Calculated properties

r²SCAN+D3(BJ) gives cubic potassium sodium hydride (KNa3H4) (space group Pm-3m) a conventional cell volume of 126.7 Å³ and a number of formula units Z of 1. r²SCAN gives SrCaTa3NbSi8O28 (space group P1) a conventional cell volume of 595.1 Å³ and a number of formula units Z of 1. PET-OMAD-S (machine-learned potential) gives C (space group R-3) a conventional cell volume (hexagonal axes) of 133.4 Å³ and a number of atoms in the cell of 24. MACE-MPA-0 (machine-learned potential) gives orthorhombic hafnium platinum silicide (HfPtSi) (space group Pnma) a conventional cell volume of 195.1 Å³ and a number of atoms in the cell of 12. r²SCAN predicts that orthorhombic nickel silicide (Ni3Si2) (space group Pnma) has a conventional cell volume (Z = 4) of 230.6 Å³. r²SCAN+U gives trigonal rubidium sodium plutonium chloride (RbNaPuCl6) (space group P-31c) a conventional cell volume of 614.2 Å³, a number of formula units Z of 2 and a volume per atom of 34.12 Å³. SCAN gives rocksalt SnTe (space group Fm-3m) a conventional cell volume of 254.0 Å³ and a number of formula units Z of 4. r²SCAN+rVV10 predicts that monoclinic I1 Sb1 Te1 (space group C2/m) has a conventional cell volume (Z = 4) of 428.3 Å³.